[HSE] AgAl2AuO4 in P-6m2, (11-20) surface, 7.2 Å film: surface electron affinity = 3.19 eV
[r²SCAN] CaAu3Sn in P4/nmm: width of hyperbolic range = 0.00 eV, mean interband ε2 from 800 to 2500 nm = 42
[r²SCAN] AlBi3O6 in Cmc2_1: r2SCAN gap without the coupling = 3.05 eV
[r²SCAN] O4Rb2U in I4/mmm, at 600 K: cubic forces at classical thermal displacements percent of harmonic = 24, four phonon percent of heat carrying phonons scattering = 24, tunnelling percent of conductivity = 16
[r2SCAN+rVV10] BaRhSb2 in Cmcm: volume = 27.0 Å³ per atom
[r2SCAN+rVV10] FeSe2(001) with an AlGa3N4(010) [wurtzite (11-20)] overlayer: work of separation = 0.87 J/m², shortest distance across = 1.92 Å, interface dipole = -0.07 eV
[HSE] CeGdS3 in Pnma: calculated least direct gap = 1.55 eV
[r²SCAN] CaMg4Pd2 in P42/mnm: energy of formation = -0.47 eV per atom
[r²SCAN] Rh2SrZr in P4/mmm: lowest optical phonon at the zone centre (negative if imaginary) = 77.48 cm⁻¹
[r2SCAN+U+rVV10] F2TlV in R-3m: mean Bader charge (Tl) = 0.07 e, mean Bader charge (V) = 1.60 e, mean Bader charge (F) = -0.84 e
[r2SCAN+rVV10] SbSrZr in P4/nmm (remark: metallic, and in good metals electrons carry most of the heat): bulk over shear modulus = 1.67, longitudinal sound speed = 4.18 km/s, transverse sound speed = 2.41 km/s, mean sound speed = 2.68 km/s, Debye temperature = 259 K, minimum lattice thermal conductivity = 0.53 W/(m K)
[PBEsol, with HSE06's band energies] ZnAl2GeN4 in Pmn21, carriers: both: ambipolar mobility = 63.3 cm²/(V s)
[r²SCAN] ScSn in Cmcm, (101) surface: surface energy = 0.85 J/m²
[HSEsol] CaO3Zn2 in Immm: transverse speed of sound in a polycrystal = 3.328 km/s, elastic Debye temperature = 495.8 K
[r2SCAN+rVV10] amorphous Si0.53Al0.4Zr0.07O1.8 (remark: a learned potential made the glass; this method failed its lab check; its conductivities tend to be low): Allen-Feldman thermal conductivity (100 K) = 0.429 W/(m K), Allen-Feldman thermal conductivity (150 K) = 0.620 W/(m K), Allen-Feldman thermal conductivity (200 K) = 0.755 W/(m K), Allen-Feldman thermal conductivity (250 K) = 0.854 W/(m K), Allen-Feldman thermal conductivity (400 K) = 1.02 W/(m K), Allen-Feldman thermal conductivity (500 K) = 1.08 W/(m K)
[r2SCAN+rVV10] Ag2Cs2PuTe4 in C2/m: electrons per atom (filled shells, Cs 5p) = 6.0, band centre from the valence band top (filled shells, Cs 5p) = -8.74 eV, electrons per atom (filled shells, Ag 4d) = 9.9, band centre from the valence band top (filled shells, Ag 4d) = -3.93 eV, electrons per atom (filled shells, Pu 6d) = 2.4, electrons per atom (filled shells, Pu 5f) = 5.2
[DFT-LDA] Ag2PbCdCl6 in R3: lowest optical phonon at the zone centre (negative if imaginary) = 37.44 cm⁻¹
[r²SCAN] Y3Zn4Ga2 in C2/m: elastic constant (C46) = -4.0 GPa
[r²SCAN] MgS4Tb2 in Fd-3m, (311) surface: surface energy = 0.79 J/m²
[r2SCAN+rVV10] H6I2N2Sr in C2/m: electrons per atom (filled shells, N 2p) = 4.4, band centre from the valence band top (filled shells, N 2p) = -4.66 eV, electrons per atom (filled shells, H 1s) = 0.5, band centre from the valence band top (filled shells, H 1s) = -6.27 eV, electrons per atom (filled shells, I 5p) = 5.7, band centre from the valence band top (filled shells, I 5p) = -0.73 eV
[r²SCAN] HfMoRu in Pnma: volume = 17.7 Å³ per atom
[r²SCAN] RhIrCuGe in F-43m: states at Fermi level with spin-orbit coupling = 0.33 per eV per atom
[r2SCAN+rVV10] 1T-TiTe2 in P-3m1: absorption of a small sphere in water (400 to 700 nm) = 14 μm²/μm³, absorption of a small sphere in water (700 to 1350 nm) = 6.5 μm²/μm³
[r²SCAN] GaMn in I4/mmm: interband ε2 (3 eV) = 16, interband ε2 (5 eV) = 8.5